Calculations on Sc2TeSe2 [Immm] with HSE06 + SOC yield a Seebeck coefficient at zero doping and 600 K with 1/τ(E) ∝ DOS(E) of 885 μV K⁻¹ and a Seebeck coefficient at zero doping and 900 K with 1/τ(E) ∝ DOS(E) of 575 μV K⁻¹.
Calculations on the W-Cu-Al compound WCuAl2 [P4/mmm] with PET-OMAD-S (machine-learned potential) yield a bulk elastic modulus of 157 GPa.
With DFT (r2SCAN), we obtain for ferroelectric SrBi2Nb2O9 a vibrational Helmholtz free energy at 50 K of 58 meV per atom, a vibrational Helmholtz free energy at 100 K of 56 meV per atom, a vibrational Helmholtz free energy at 200 K of 44 meV per atom, a vibrational Helmholtz free energy at 298 K of 23 meV per atom, a vibrational Helmholtz free energy at 600 K of -77 meV per atom and a vibrational Helmholtz free energy at 1000 K of -265 meV per atom.
With r2SCAN+rVV10, we obtain for BaAuSb (barium gold antimonide) [I4_1md] a nearest-neighbour bond length d(Au–Sb) of 2.73 Å and a nearest-neighbour bond length d(Ba–Au) of 3.61 Å.
Calculations on Heusler Pd2ZrAl [Fm-3m] with DFT (LDA) yield a heat of formation of -0.83 eV/atom.
Calculations on Cd2(OH)3Cl [Pnma] with DFT (r2SCAN) yield a m_h* (∥ b) of 1.5 m0, a c-axis hole mass m_h,c of 2.8 m0 and an effective hole mass parallel to a of 6.5 m0.
With DFT (r2SCAN), we obtain for the Pd-Zn compound Pd3Zn [Pm-3m] a g(E_F) of 1.00 per eV per atom.
With r2SCAN+rVV10, we obtain for C7H7N5O3 [P-1] a computed lowest direct bandgap of 3.28 eV.
Calculations on Na2ZnSnSeS3 [Cm] with DFT-PBEsol (remark: without LO-TO splitting) yield a highest-frequency Γ mode without LO–TO splitting of 330 1/cm.
With r2SCAN+rVV10, we obtain for NH4AlF4 [P4_2/mbc] an electron DOS effective mass of 0.54 m0, an effective density of states in the conduction band at room temperature of 9.8e+18 per cm³, a CB1–CB2 separation of 0.81 eV, a m_h* of 4.8 m0, a hole DOS effective mass of 6.9 m0 and a 300 K effective density of valence-band states N_V of 4.5e+20 per cm³.
Calculations on Cs2Al2GeSi [P4mm] with DFT (r2SCAN) yield a principal EFG component V_zz at the Al site of 0.33 ×10²¹ V/m², a η of the EFG at Al of 0.97, a magnitude of the Al quadrupole coupling constant of 1.15 MHz, a max. NQR freq. (Al) of 0.307 MHz, a principal EFG component V_zz at the Ge site of -2.89 ×10²¹ V/m² and a η of the EFG at Ge of 0.00.
With hybrid DFT (HSE06), we obtain for Ag2CrTi2S6 [C2/m] a computed E_gap of 1.15 eV.
Calculations on Na3Bi2CrSe6 (sodium bismuth chromium selenide) [C2/m] with hybrid DFT (HSE06) yield a computed E_gap of 1.44 eV.
Calculations on holes in Sr3Al2MoO9 [P-3m1] with r2SCAN + SOC yield a maximum PF/τ at room temperature of 22 ×10¹⁰ W/(m K² s), a maximum PF/τ at 600 K of 53 ×10¹⁰ W/(m K² s) and a maximum PF/τ at 900 K of 71 ×10¹⁰ W/(m K² s).
With HSE06 + SOC, we obtain for positive charge carriers (holes) in CsCuO (cesium copper oxide) [Cmcm] a largest ratio of power factor to scattering time at room temperature with a thermopower of at least 100 μV/K in magnitude of 17 ×10¹⁰ W/(m K² s).
With r2SCAN+rVV10, we obtain for C16H8BrClF3NO [P-1] an electron DOS effective mass of 9.7 m0, an effective density of states in the conduction band at room temperature of 7.6e+20 per cm³, a CB1–CB2 separation of 0.00 eV, a m_h* of 3.8 m0, a hole DOS effective mass of 4.1 m0 and a 300 K effective density of valence-band states N_V of 2.1e+20 per cm³.